DFT results

Task: estimate the HSE result for BiScSrBaO6 [R3] (remark: doubtful: it includes the strain energy of another functional's geometry).
Answer: E_mix (ref. Ba2ScBiO6 and Sr2ScBiO6, both R-3) 9.817 meV atom⁻¹